Crystal  Space group  System  Theory  Remark  Result
C6H5N3O3  P21/c, No. 14  -  r2SCAN+rVV10  -  formation energy per atom -0.1 eV atom⁻¹
Mo2Sb2O11  R-3m  -  r2SCAN+rVV10  -  splitting of the top two valence bands 0.05 eV
In6Sc5La  Immm, No. 71  -  DFT (r2SCAN)  -  imaginary dielectric function ε2 (interband only) at 3 eV 12; imaginary dielectric function ε2 (interband only) at 5 eV 9.8
PdSiSe3  C2/m  +1% uniaxial strain along [100]  HLE17  -  calculated E_gap 1.2 eV
Zr4PSe5  C2/m, No. 12  -  DFT (r2SCAN)  -  unscreened plasma frequency 2.69 eV; root mean square (RMS) electron velocity on the Fermi surface 4.19 ×10⁵ m/s; ρ0λ product 31.4 ×10⁻¹⁶ Ω m²; smallest intraband plasma frequency 1.49 eV; maximum plasma frequency 3.58 eV; ρλ product along the best axis 19.4 ×10⁻¹⁶ Ω m²
Ga4AlSr  P6/mmm, No. 191  -  hybrid DFT (HSE06)  -  calculated E_gap 0.0 eV
MnSb2  Pnnm, No. 58  -  hybrid DFT (HSE06)  doubtful: it relaxed to a cell whose proportions differ from the given one's by over 8%  wavenumber of the lowest-lying optical phonon at the Brillouin zone centre (negative if imaginary) 35.69 cm-1
TcMg2Ac3O9  P-3m1, No. 164  -  DFT (r2SCAN)  -  formation energy per atom -3.1 eV atom⁻¹
K2Rb2Sb2O5  Cm, No. 8  -  hybrid DFT (HSE06)  -  calculated direct gap Eg^dir 4.23 eV; bandgap calculated with spin–orbit coupling (SOC) 4.12 eV; calculated minimum direct band gap with spin-orbit coupling 4.22 eV
PbS(110)/Ba4Ta2O9(10-10)  -  -  r2SCAN+rVV10  -  work per unit area to separate the interface into two free surfaces 0.773 J/m^2; shortest interatomic distance across the interface 2.51 angstrom; interface dipole 2.18 eV
Sn3PdLa  Pmn21, No. 31  -  DFT (r2SCAN)  -  electronic density of states N(EF) with SO coupling 0.25 per eV per atom
ZnAl2SeS3  Pnma  (001) surface  r2SCAN+rVV10  -  surface ionisation energy 6.3 eV
Fe6Ga5  C2/m  -  DFT (r2SCAN)  -  DOS at EF 0.41 per eV per atom
MnTiSb  Pnma, No. 62  -  DFT (r2SCAN)  -  m(Ti) -1.19 μB; m(Mn) 3.46 μB
Zn2Mg2Si3As6S  P1, No. 1  -  r2SCANh  without LO-TO splitting  ω_max(Γ) 411 cm-1
Ti2RhAu  P4/mmm  -  DFT (r2SCAN)  -  reflection dip wavelength λ_dip 390 nm; R at the reflectance dip 49 %